Computed values

| compound | symmetry | system | method | result |
|---|---|---|---|---|
| CsCd<sub>4</sub>P<sub>2</sub>As | No. 123 | on the lattice of CsMg4P2As | r2SCANh | computed smallest direct gap 1.335 eV |
| Sn<sub>2</sub>Ge<sub>9</sub>Pb | No. 156 | - | r2SCAN meta-GGA | D(E) averaged from about 0.4 eV below to about 0.4 eV above E<sub>F</sub> 0.079 states/eV per atom |
| BaZrO<sub>3</sub>/BaSnO<sub>3</sub> interface on BaSnO<sub>3</sub>(001) | - | - | a dielectric-dependent hybrid + SOC | VBM of BaZrO<sub>3</sub> relative to BaSnO<sub>3</sub> 0.110 eV; computed E<sub>g</sub>(BaZrO<sub>3</sub>) 5.26 eV; computed E<sub>g</sub>(BaSnO<sub>3</sub>) 3.03 eV |
| Sr3Fe2NbO9 | P-3m1 | - | r2SCAN+U | lightness in the CIE L*a*b* color space 44; redness (a*) 2; b* -10; CIELAB chroma C* 10 |
| SrBiCuTe<sub>3</sub> | No. 11 | - | r2SCAN+rVV10 shifted to the HSE06 gap | long-wavelength refractive index 3.34; electronic contribution to the dielectric constant 11.2; 589 nm refractive index 4.18; birefringence in the long-wavelength limit 0.125; Δn at 589 nm 0.443; optical absorption edge at 1 μm⁻¹ (direct transitions only) 1.83 eV |
| LaOs<sub>2</sub>B<sub>2</sub> | No. 70 | Os-189 Moessbauer spectrometry | r2SCAN meta-GGA | isomer shift δ at the Os site referred to the iridium-189 source -0.88 mm/s |
| CsCl-type MgRh | Pm-3m | (211) surface | r2SCAN meta-GGA | surface energy 1.93 J m-2 |
| CuAlSnF<sub>7</sub> | No. 1 | - | r2SCAN+rVV10 | magnetic moment per atom 0.00 μB per atom |
| KReF<sub>8</sub> | No. 129 | - | r2SCAN meta-GGA | atomic volume 13.3 A^3/atom |
| RbO<sub>2</sub>Cl | No. 63 | - | r2SCAN+D4 | lowest optical phonon frequency at Γ (imaginary shown as negative) 27.68 cm-1; average high-frequency dielectric constant 2.485; polarization-averaged long-wavelength refractive index 1.577 |
| Zr<sub>2</sub>Ni<sub>3</sub>CuIn<sub>2</sub> | No. 156 | - | r2SCAN meta-GGA | plasma frequency 3.49 eV; root-mean-square Fermi velocity 3.91 ×10⁵ m/s; resistivity–mean free path product (ρλ) 16.9 ×10⁻¹⁶ Ω m²; lowest free-carrier plasma energy 2.46 eV; maximum plasma frequency 3.91 eV; resistivity–mean free path product along the best axis 14.0 ×10⁻¹⁶ Ω m² |
| Cr<sub>2</sub>Co<sub>4</sub>P<sub>3</sub> | No. 6 | double counting: fixed, bands: r2scan, kelvin: 600 | r2SCAN+DMFT at 600 K with a fixed double counting, paramagnetic | DMFT gap in the paramagnetic phase 0.0 eV; DMFT local moment m<sub>loc</sub> on long timescales 1.93 μB; equal-time local moment from DMFT 2.66 μB |